Within DFT-r2SCAN, Mo3NiPtN (P2_13, No. 198) is found to have an absorption cross section per unit volume of a small sphere in water from 400 to 700 nm of 8.5 μm²/μm³ and an absorption cross section per unit volume of a small sphere in water from 700 to 1350 nm of 2.7 μm²/μm³.
Within DFT-r2SCAN, Zr2TiBi (P4/mmm, No. 123) is found to have an absorption cross section per unit volume of a small sphere in water from 400 to 700 nm of 11 μm²/μm³ and an absorption cross section per unit volume of a small sphere in water from 700 to 1350 nm of 3.6 μm²/μm³.
Within DFT-r2SCAN, Pd4Cu3Au (Pmma, No. 51) is found to have an absorption cross section per unit volume of a small sphere in water from 400 to 700 nm of 19 μm²/μm³ and an absorption cross section per unit volume of a small sphere in water from 700 to 1350 nm of 4.6 μm²/μm³.
Y5AuGa4 (P4/mmm, No. 123) was studied in DFT-r2SCAN, where its absorption cross section per unit volume of a small sphere in water from 400 to 700 nm equals 14 μm²/μm³ and its absorption cross section per unit volume of a small sphere in water from 700 to 1350 nm equals 3.8 μm²/μm³.
Within DFT-r2SCAN, Sr4Pt2Au (R-3m, No. 166) is found to have an absorption cross section per unit volume of a small sphere in water from 400 to 700 nm of 25 μm²/μm³ and an absorption cross section per unit volume of a small sphere in water from 700 to 1350 nm of 9.4 μm²/μm³.
telluronevskite (Bi3TeSe2) (P-3m1, No. 164) was studied in r2SCAN+rVV10, where its absorption cross section per unit volume of a small sphere in water from 400 to 700 nm equals 6.4 μm²/μm³ and its absorption cross section per unit volume of a small sphere in water from 700 to 1350 nm equals 2.4 μm²/μm³.
Cs2PbF5 (Immm, No. 71) was studied in DFT-r2SCAN, where its absorption cross section per unit volume of a small sphere in water from 400 to 700 nm equals 0.27 μm²/μm³ and its absorption cross section per unit volume of a small sphere in water from 700 to 1350 nm equals 12 μm²/μm³.
Ni2TiGa (P6_3/mmc, No. 194) was studied in DFT-r2SCAN, where its absorption cross section per unit volume of a small sphere in water from 400 to 700 nm equals 10 μm²/μm³ and its absorption cross section per unit volume of a small sphere in water from 700 to 1350 nm equals 4.8 μm²/μm³.
Within DFT-r2SCAN, La5ZnAl4 (P4/mmm, No. 123) is found to have an absorption cross section per unit volume of a small sphere in water from 400 to 700 nm of 13 μm²/μm³ and an absorption cross section per unit volume of a small sphere in water from 700 to 1350 nm of 3.4 μm²/μm³.
Y10RuAl3 (P6_3/mmc, No. 194) was studied in DFT-r2SCAN, where its absorption cross section per unit volume of a small sphere in water from 400 to 700 nm equals 17 μm²/μm³ and its absorption cross section per unit volume of a small sphere in water from 700 to 1350 nm equals 5.6 μm²/μm³.
SrCu2Si2 (I4/mmm, No. 139) was studied in DFT-r2SCAN, where its absorption cross section per unit volume of a small sphere in water from 400 to 700 nm equals 20 μm²/μm³ and its absorption cross section per unit volume of a small sphere in water from 700 to 1350 nm equals 10 μm²/μm³.
Sr2Zn7Ga (P-4m2, No. 115) was studied in DFT-r2SCAN, where its absorption cross section per unit volume of a small sphere in water from 400 to 700 nm equals 24 μm²/μm³ and its absorption cross section per unit volume of a small sphere in water from 700 to 1350 nm equals 4.2 μm²/μm³.